gamma-eucryptite (LiAlSiO4) [Pc] was studied in DFT-r2SCAN, where its strongest Raman line equals 472 cm-1, its strongest Raman line percent of area equals 15, its strongest Raman line efficiency equals 9.1 ×10⁻⁹ per cm per sr, its total Raman efficiency equals 62 ×10⁻⁹ per cm per sr and its mean electronic permittivity equals 2.46.
Within DFT-HSE06, the neutral germanium vacancy (VGe) (site 2 of 3) in La2PdCu3Ge4 [P-4m2] (vs. pure elements, 30 atoms/cell) (remark: doubtful: it includes the strain energy of another functional's geometry) is found to have a formation energy of 1.07 eV.
Within rev-vdW-DF2, WSn2PtS8 [P2/m] is found to have a calculated band gap of 0.00 eV.
Within DFT-HSE06, the neutral iridium vacancy (VIr) in Ti2IrGe2 [P4/mnc] (calculated in a cell of 40 atoms) is found to have a density of states within about 0.4 eV of the Fermi level of 0.508 states/eV per atom.
BiMgS2Br [C2/m] was studied in DFT-HSE06, where its calculated least direct gap equals 3.13 eV, its calculated band gap with spin-orbit coupling equals 2.52 eV and its calculated least direct gap with spin-orbit coupling equals 2.58 eV.
ordered In0.5Ga0.5Te [P3m1] was studied in SOGGA11, where its calculated smallest direct gap equals 0.750 eV.
Within DFT-r2SCAN, Ta2Nb5Au [I4/mmm] is found to have a permittivity at 633 nm (ε1) of -12 and a permittivity at 633 nm (ε2) of 28.
Li3Tl3MgBr8 [R-3m] was studied in r2SCAN+rVV10, where its distance to the next valence band equals 0.58 eV.